* Pb4SnS3Se2 in Imm2: PBEsol unit cell volume (Z = 2) 528.0 Å³, volume per atom 26.40 Å³
* Zr3Nb2WN6 in P3m1: HSE06 unit cell volume 132.1 Å³, number of formula units Z 1
* In2Ga3P4As in Imm2: r²SCAN unit cell volume (20 atoms) 456.1 Å³
* Be2Cu in Fd-3m: HSE06 volume of the unit cell 215.4 Å³, number of formula units Z 8
* sphalerite-type CdSe: PBEsol cell volume (8 atoms) 226.3 Å³
* rock-salt GaAs: revPBE+D3(BJ) conventional cell volume 147.9 Å³, number of atoms in the cell 8
* K4HgCdTe2 in R-3m: r²SCAN+rVV10 conventional cell volume (hexagonal axes) 835.4 Å³, number of formula units Z 3
* KMoF5 in P4/mmm: PBE volume of the unit cell (7 atoms) 131.2 Å³
* SrCa4Au2 in P21/m: PBEsol unit-cell volume (14 atoms) 438.6 Å³
* In5NP4 in R3m: rev-vdW-DF2 cell volume V (hexagonal axes) 730.0 Å³, number of atoms in the cell 30, volume per atom 24.33 Å³
* CuAu-ordered Ga2PAs in P-4m2: RPBE+D3+SOC cell volume (4 atoms) 87.69 Å³
* AuSnSb in F-43m: sX-LDA conventional cell volume 305.1 Å³, number of formula units Z 4
* CaHgPb in P63/mmc: PBEsol unit cell volume 160.9 Å³, number of atoms in the cell 6, volume per atom 26.82 Å³
* Sb2Se3 in C2/m: LDA volume of the conventional unit cell (20 atoms) 511.8 Å³
* CeCm2O6 in P-3m1: r²SCAN conventional cell volume 119.6 Å³, number of atoms in the cell 9
* TeSe2 in C2/m: PBEsol+D3(BJ) volume of the unit cell 172.8 Å³, number of formula units Z 2
* Pd3CuSn2Sb6 in R-3: PBEsol unit cell volume (hexagonal axes, Z = 3) 806.6 Å³, volume per atom 22.40 Å³
* Ti3Co2Cu in P4/mmm: PBEsol unit cell volume 78.34 Å³, number of formula units Z 1
* La3Ni2IrZn3 in P-6: r²SCAN volume of the conventional unit cell 181.5 Å³, number of formula units Z 1
* InGaAl2N4 in P3m1: r²SCAN conventional cell volume 95.04 Å³, number of formula units Z 1, volume per atom 11.88 Å³
* Ti3Ga2Al3 in Pmmm: r²SCAN cell volume V (8 atoms) 124.4 Å³
* ZrSnW2N6 in P3: r²SCAN+rVV10 volume of the conventional unit cell 1286 Å³, number of formula units Z 8
* TeCl3F3 in R3: r²SCAN+D4 cell volume V (hexagonal axes, Z = 3) 500.9 Å³
* LaZr3Si4 in Pm: PET-MAD-S 1.6 (machine-learned potential) volume of the unit cell (Z = 1) 156.0 Å³
* CsTlBa2I6 in R3: PBE cell volume V (hexagonal axes, 30 atoms) 1712 Å³
* CdZn5S4Te2 in Cm: PET-MAD-S 1.6 (machine-learned potential) cell volume V 560.5 Å³, number of atoms in the cell 24, volume per atom 23.35 Å³
* hcp Hf in P63/mmc: PBE volume of the conventional unit cell (2 atoms) 45.22 Å³
* Sc3As2S in Immm: HSE06 unit-cell volume (12 atoms) 233.4 Å³
* Ti2NbCN2 in I4mm: r²SCAN volume of the unit cell 121.9 Å³, number of atoms in the cell 12, volume per atom 10.16 Å³
* Cd4SSe3 in Pmmm: PBEsol unit cell volume 173.0 Å³, number of atoms in the cell 8
* KHfS2 in R-3m: PET-OMAD-S (machine-learned potential) volume of the conventional unit cell (hexagonal axes) 254.3 Å³, number of atoms in the cell 12
* NaNd(SO4)2 in P-1: r²SCAN cell volume V (Z = 2) 306.7 Å³